Simulation summary

## monoclinic CaMg3Ta2N6 (space group No. 12)
r2SCAN meta-GGA results
Vzz(Ca): -3.07 ×10²¹ V/m²
asymmetry parameter of the electric field gradient at Ca: 0.64
abs(CQ) for Ca: 3.03 MHz
max. NQR freq. (Ca): 0.620 MHz
Vzz(Ta): -2.97 ×10²¹ V/m²
asymmetry parameter of the electric field gradient at Ta: 0.99

## D019 Zr3Al
r2SCAN meta-GGA results
Vzz(Zr): -0.80 ×10²¹ V/m²
asymmetry parameter of the electric field gradient at Zr: 0.80
abs(CQ) for Zr: 3.41 MHz
max. NQR freq. (Zr): 0.932 MHz
Vzz(Al): -0.11 ×10²¹ V/m²
asymmetry parameter of the electric field gradient at Al: 0.00

## orthorhombic SeOF2 (space group No. 29)
r2SCAN+rVV10 results
Vzz(Se): -45.3 ×10²¹ V/m²
asymmetry parameter of the electric field gradient at Se: 0.26
Vzz(O): 12.6 ×10²¹ V/m²
asymmetry parameter of the electric field gradient at O: 0.11
abs(CQ) for O: 7.82 MHz
max. NQR freq. (O): 2.34 MHz

## C19H11Cl2CuN3OS2 (space group P-1)
r2SCAN+rVV10 results
Vzz(Cu): -13.8 ×10²¹ V/m²
asymmetry parameter of the electric field gradient at Cu: 0.04
abs(CQ) for Cu: 73.6 MHz
max. NQR freq. (Cu): 36.8 MHz
Vzz(O): 14.5 ×10²¹ V/m²
asymmetry parameter of the electric field gradient at O: 0.38

## triclinic C24H40N2Si2 (space group No. 2)
r2SCAN+rVV10 results
Vzz(N): -9.33 ×10²¹ V/m²
asymmetry parameter of the electric field gradient at N: 0.21
abs(CQ) for N: 4.61 MHz
max. NQR freq. (N): 3.70 MHz
Vzz(Si): 1.49 ×10²¹ V/m²
asymmetry parameter of the electric field gradient at Si: 0.43

## CsRb2Te2 (space group Cmcm)
r2SCAN+rVV10 results
Vzz(Cs): 4.59 ×10²¹ V/m²
asymmetry parameter of the electric field gradient at Cs: 0.25
abs(CQ) for Cs: 0.381 MHz
max. NQR freq. (Cs): 0.081 MHz

## K2PbUBr8 (space group P2/m)
r2SCAN+U results
Vzz(K): 1.52 ×10²¹ V/m²
asymmetry parameter of the electric field gradient at K: 0.56
abs(CQ) for K: 2.21 MHz
max. NQR freq. (K): 1.16 MHz
Vzz(Pb): -38.1 ×10²¹ V/m²
asymmetry parameter of the electric field gradient at Pb: 0.23

## monoclinic Y3PdSi3 (space group No. 12)
r2SCAN meta-GGA results
Vzz(Pd): 5.48 ×10²¹ V/m²
asymmetry parameter of the electric field gradient at Pd: 0.04
abs(CQ) for Pd: 87.4 MHz
max. NQR freq. (Pd): 26.2 MHz

## monoclinic Na3VSiO4(BO3) (space group No. 11)
r2SCAN+U results
Vzz(V): 6.37 ×10²¹ V/m²
asymmetry parameter of the electric field gradient at V: 0.08
abs(CQ) for V: 8.01 MHz
max. NQR freq. (V): 1.72 MHz
Vzz(Si): 1.55 ×10²¹ V/m²
asymmetry parameter of the electric field gradient at Si: 0.60

## tetragonal Pb2ZnSi2O7 (space group No. 113)
r2SCAN meta-GGA results
Vzz(Pb): -23.8 ×10²¹ V/m²
asymmetry parameter of the electric field gradient at Pb: 0.59
Vzz(Zn): 3.26 ×10²¹ V/m²
asymmetry parameter of the electric field gradient at Zn: 0.00
abs(CQ) for Zn: 9.62 MHz
max. NQR freq. (Zn): 2.89 MHz

## chantalite (CaAl2SiO4(OH)4)
r2SCAN meta-GGA results
Vzz(Si): 0.82 ×10²¹ V/m²
asymmetry parameter of the electric field gradient at Si: 0.00

## CaCo6Ge6 (space group Immm)
r2SCAN meta-GGA results
Vzz(Ca): -1.23 ×10²¹ V/m²
asymmetry parameter of the electric field gradient at Ca: 0.40
abs(CQ) for Ca: 1.21 MHz
max. NQR freq. (Ca): 0.255 MHz

## tetragonal La5InS8 (space group No. 82)
r2SCAN meta-GGA results
Vzz(In): 3.26 ×10²¹ V/m²
asymmetry parameter of the electric field gradient at In: 0.00
abs(CQ) for In: 60.9 MHz
max. NQR freq. (In): 10.2 MHz

## Pb2OSe (space group Pnma)
r2SCAN meta-GGA results
Vzz(O): 3.67 ×10²¹ V/m²
asymmetry parameter of the electric field gradient at O: 0.45
abs(CQ) for O: 2.27 MHz
max. NQR freq. (O): 0.657 MHz
Vzz(Se): -6.20 ×10²¹ V/m²
asymmetry parameter of the electric field gradient at Se: 0.70

## rhombohedral SrCuZn2 (space group No. 166)
r2SCAN meta-GGA results
Vzz(Sr): -5.99 ×10²¹ V/m²
asymmetry parameter of the electric field gradient at Sr: 0.00
abs(CQ) for Sr: 44.2 MHz
max. NQR freq. (Sr): 7.36 MHz
Vzz(Cu): 3.43 ×10²¹ V/m²
asymmetry parameter of the electric field gradient at Cu: 0.00

## triclinic C32H16GeI4N8 (space group No. 2)
r2SCAN+rVV10 results
Vzz(Ge): 8.09 ×10²¹ V/m²
asymmetry parameter of the electric field gradient at Ge: 0.09
abs(CQ) for Ge: 38.3 MHz
max. NQR freq. (Ge): 6.38 MHz

## tetragonal Na7O2I3 (space group No. 139)
r2SCAN meta-GGA results
Vzz(O): -0.118 ×10²¹ V/m²
asymmetry parameter of the electric field gradient at O: 0.00
abs(CQ) for O: 0.073 MHz
max. NQR freq. (O): 0.022 MHz

## Ta4SiSe8 (space group F-43m)
r2SCAN meta-GGA results
Vzz(Ta): 2.58 ×10²¹ V/m²
asymmetry parameter of the electric field gradient at Ta: 0.00
abs(CQ) for Ta: 197 MHz
max. NQR freq. (Ta): 42.3 MHz
Vzz(Si): 0.00 ×10²¹ V/m²

## Ti4Ni2Zn5 (space group P2/m)
r2SCAN meta-GGA results
Vzz(Ni): 3.13 ×10²¹ V/m²
asymmetry parameter of the electric field gradient at Ni: 0.77
abs(CQ) for Ni: 12.3 MHz
max. NQR freq. (Ni): 6.72 MHz

## monoclinic TlYGeS4 (space group No. 11)
r2SCAN+rVV10 results
Vzz(Tl): 5.83 ×10²¹ V/m²
asymmetry parameter of the electric field gradient at Tl: 0.22
Vzz(Y): 6.58 ×10²¹ V/m²
asymmetry parameter of the electric field gradient at Y: 0.88
Vzz(Ge): -2.80 ×10²¹ V/m²
asymmetry parameter of the electric field gradient at Ge: 0.19

## tetragonal Ce2WN4 (space group No. 139)
r2SCAN meta-GGA results
Vzz(W): 28.7 ×10²¹ V/m²
asymmetry parameter of the electric field gradient at W: 0.00

## Cs2KLuSb2 (space group Ibam)
r2SCAN+rVV10 results
Vzz(Cs): 4.42 ×10²¹ V/m²
asymmetry parameter of the electric field gradient at Cs: 0.85
abs(CQ) for Cs: 0.367 MHz
max. NQR freq. (Cs): 0.072 MHz
Vzz(K): -2.77 ×10²¹ V/m²
asymmetry parameter of the electric field gradient at K: 0.32

## monoclinic Sr2Pd6GaSi (space group No. 12)
r2SCAN meta-GGA results
Vzz(Sr): 1.09 ×10²¹ V/m²
asymmetry parameter of the electric field gradient at Sr: 0.28
abs(CQ) for Sr: 8.05 MHz
max. NQR freq. (Sr): 1.33 MHz
Vzz(Ga): -13.8 ×10²¹ V/m²
asymmetry parameter of the electric field gradient at Ga: 0.22

## monoclinic C8H6AgN3 (space group No. 14)
r2SCAN+rVV10 results
Vzz(Ag): -22.1 ×10²¹ V/m²
asymmetry parameter of the electric field gradient at Ag: 0.96